With DFT-r2SCAN, we obtain for hexagonal ditantalum nitride in #162 a lowest principal resistivity ρ_min at room temperature (phonon scattering only) of 18.89 μΩ·cm.
With DFT-PBEsol, we obtain for Sr2RhH6 in Fm-3m a lowest principal resistivity ρ_min at room temperature (phonon scattering only) of 14.00 μΩ·cm, a resistivity anisotropy ρ_max/ρ_min of 1.00, an electron-phonon resistivity at 77 K in the Ziman approximation of 1.85 μΩ·cm, a phonon-limited (1/ρ)(dρ/dT) at room temperature of 0.51 % per K, a Drude relaxation time at room temperature of 43.2 fs and a PBEsol plasma energy of 2.84 eV.